r2SCANh predicts that ordered LaIn0.125Al0.875O3 (Pm-3m) has a cell volume V (40 atoms) of 446.8 Å³ and a volume per atom of 11.17 Å³.
DFT-r2SCAN predicts that ordered Sn0.5Ge0.5Pb3 (P-42m) has a cell volume V of 308.4 Å³ and a number of atoms in the cell of 8.
DFT-PBE gives Cd2MgSe3 (I-4m2) a cell volume V of 343.6 Å³ and a number of formula units Z of 2.
DFT-r2SCAN gives TiFeBe4 (P63mc) a cell volume V of 111.6 Å³ and a number of formula units Z of 2.
MACE-MPA-0 (machine-learned potential) gives ordered Ta0.5Nb0.5O2 (Cmmm) a cell volume V (12 atoms) of 145.6 Å³ and a volume per atom of 12.13 Å³.
DFT-PBEsol predicts that V2GaC (R-3m) has a cell volume V (hexagonal axes) of 140.4 Å³ and a number of atoms in the cell of 12.
DFT-PBEsol gives As4Se3O4 (Amm2) a cell volume V of 348.4 Å³ and a number of atoms in the cell of 22.
DFT-PBEsol predicts that ScIn3C3 (P63/mmc) has a cell volume V of 212.2 Å³ and a number of formula units Z of 2.